First-principles data

crystal; symmetry; method; cell volume V (hexagonal axes) [Å³]; number of atoms in the cell
ordered Ge0.7Si0.3; R3m; rSCAN; 661.0; 30